First-principles data

According to r2SCAN, the $\mathrm{Zn_{Mg}}^{0}$ defect in Zn$_3$CoMg$_2$ (R$\bar{3}$m, No. 166) (24 atoms per supercell, pure elements as reference) (remark: doubtful) has a formation energy of 0.49 eV. According to PBEsol, the $\mathrm{Cd_{Te}}^{0}$ defect (site 3 of 6) in Cd$_4$SeTe$_3$ (Pm, No. 6) (32 atoms per supercell, pure elements as reference) has a formation energy of 2.71 eV. According to MS-PBEl, the $\mathrm{Va_{Ti}}^{0}$ defect in PdTiZr (P4/mmm, No. 123) (54 atoms per supercell, pure elements as reference) (remark: doubtful: it includes the strain energy of another functional's geometry) has a formation energy of 2.75 eV. According to r2SCAN, a neutral H interstitial in Ti2NbSi6 (C222) (36-atom cell, from the pure elements) has a formation energy of 0.22 eV. At the r2SCAN level, the $\mathrm{Va_{S}}^{0}$ defect in α-anhydrous magnesium sulfate (sulfur chemical potential at its upper limit) shows a formation energy of 9.88 eV. According to HSE06, the $\mathrm{Ru_{Hf}}^{0}$ defect in NiRuHfSi$_2$ (I$\bar{4}$m2, No. 119) (25 atoms per supercell, pure elements as reference) (remark: doubtful: it includes the strain energy of another functional's geometry) has a formation energy of 3.08 eV. At the r2SCAN level, a neutral Ni vacancy in Ni3S4 (Fd-3m) (site 8a at 0.12 0.12 0.12, Ni-rich) shows a formation energy of 1.54 eV. At the PBEsol level, a neutral Li interstitial in BaZnO2 (Cmcm) (32-atom cell, from the pure elements) shows a formation energy of 1.48 eV. At the PBEsol level, a neutral Ir vacancy (site 2 of 4) in ZrTa2Ir9 (P4/mmm) (24-atom cell, from the pure elements) shows a formation energy of 3.46 eV. According to optB88-vdW, the $\mathrm{Pd_{Au}}^{0}$ defect (8-fold site) in Au$_4$PdSr (P$\bar{6}$m2, No. 187) (36 atoms per supercell, pure elements as reference) (remark: doubtful: it includes the strain energy of another functional's geometry) has a formation energy of -0.18 eV. At the r2SCAN level, the $\mathrm{Va_{Se}}^{0}$ defect in GeSe$_2$O$_6$ (P2$_1$/c, No. 14) (selenium chemical potential at its upper limit) shows a formation energy of 5.24 eV. According to r2SCAN, a neutral N vacancy in CdTi4N3 (P63/mmc) (N-rich) has a formation energy of 3.17 eV. According to PBEsol, the $\mathrm{Va_{Pd}}^{0}$ defect (next to 4 Ni and 8 Pd) in AgNiPd$_6$ (P4/mmm, No. 123) (32 atoms per supercell, pure elements as reference) has a formation energy of 1.30 eV. According to HSE06, the $\mathrm{Cu_{Na}}^{0}$ defect in CuNaRbP (P2$_1$/m, No. 11) (32 atoms per supercell, pure elements as reference) (remark: doubtful: it includes the strain energy of another functional's geometry) has a formation energy of 0.79 eV. At the r2SCAN level, a neutral Rh vacancy in Mg2Rh5GaB2 (P4/mbm) (site 8j at 0.07 0.22 0.5, Rh-rich) shows a formation energy of 2.31 eV. At the r2SCAN level, the $\mathrm{Va_{Fe}}^{0}$ defect (next to 8 Fe) in PtFe$_7$ (Im$\bar{3}$m, No. 229) (32-atom simulation cell, Pt-rich chemical potentials) shows a formation energy of 1.72 eV. According to PET-MAD-S 1.6 (machine-learned potential), the $\mathrm{N_{i}}^{0}$ defect in AuSc$_4$SeS$_2$ (P2/m, No. 10) (32 atoms per supercell, pure elements as reference) has a formation energy of 0.17 eV. According to r2SCAN, a neutral Fe vacancy in YFe4Si2 (Pnnm) (site 4g at 0.44 0.15 0, Fe-rich) has a formation energy of 1.61 eV. At the r2SCAN level, a neutral Mg-on-P antisite (6-fold site) in MgMn6P4 (P-6m2) (33-atom cell, from the pure elements) shows a formation energy of 3.32 eV. At the r2SCAN level, the $\mathrm{As_{i}}^{0}$ defect in Ga$_2$In$_4$PAs$_5$ (P1, No. 1) (36 atoms per supercell, pure elements as reference) shows a formation energy of 2.81 eV. According to MS-PBEl, the $\mathrm{Ca_{Rh}}^{0}$ defect in Sn$_4$PdRhCa$_2$ (Amm2, No. 38) (32 atoms per supercell, pure elements as reference) (remark: doubtful: it includes the strain energy of another functional's geometry) has a formation energy of 2.64 eV. At the HSE06 level, the $\mathrm{Va_{S}}^{0}$ defect (site 4 of 4) in Mo$_2$WZrS$_8$ (P$\bar{6}$m2, No. 187) (36 atoms per supercell, pure elements as reference) (remark: doubtful: it includes the strain energy of another functional's geometry) shows a formation energy of 2.40 eV. At the MACE-MPA-0 (machine-learned potential) level, the $\mathrm{Va_{Zn}}^{0}$ defect in ZnMgO$_2$ (P3m1, No. 156) (36 atoms per supercell, pure elements as reference) shows a formation energy of 4.13 eV. According to PET-MAD-S 1.6 (machine-learned potential), a neutral Ta vacancy in Hf3TaN4 (Pmm2) (32-atom cell, from the pure elements) has a formation energy of 2.38 eV.